Simulation summary

The Mössbauer hyperfine parameters of 193Ir in Ca$_{2}$Ir$_{3}$PdSi$_{4}$ (P-4m2) was studied in r2SCAN, where its mean isomer shift against Ir metal equals 1.06 mm/s.
The Mössbauer hyperfine parameters of 193Ir in Hf$_{2}$Ru$_{3}$Ir$_{3}$ (Pmmm) was studied in r2SCAN, where its mean isomer shift against Ir metal equals 1.00 mm/s.
Within r2SCAN, the 193Ir Mössbauer spectrum of La2MgIr4Sb3 (P-4m2) is found to have a mean isomer shift against Ir metal of -0.47 mm/s.
The 193Ir Mössbauer spectrum of Mg4Ir3Cu (I4/mmm) was studied in r2SCAN, where its mean isomer shift against Ir metal equals -0.16 mm/s.
Within r2SCAN, the Mössbauer hyperfine parameters of 193Ir in Co$_{4}$Ni$_{2}$Ir$_{3}$ (C2/m) is found to have a mean isomer shift against Ir metal of 0.75 mm/s.
The Mössbauer hyperfine parameters of 193Ir in CaZr$_{4}$Ir$_{5}$ (P4/mmm) was studied in r2SCAN, where its mean isomer shift against Ir metal equals 1.42 mm/s.
Within r2SCAN, the Mössbauer hyperfine parameters of 193Ir in SrFeIrO$_{5}$ (P-1) is found to have a mean isomer shift against Ir metal of -0.18 mm/s.
The 193Ir Mössbauer spectrum of La2CoIr4P3 (P-4m2) was studied in r2SCAN, where its mean isomer shift against Ir metal equals -0.13 mm/s.